crystal, symmetry, case, functional, remark, substitution energy E_sub [eV]
Ta2Ti6Si5Ge3, Pm, "Mo substituting for Ta (next to 3 Ge, 5 Si, 2 Ta and 2 Ti), 1 in 4", HSE06, doubtful: it includes the strain energy of another functional's geometry, 0.5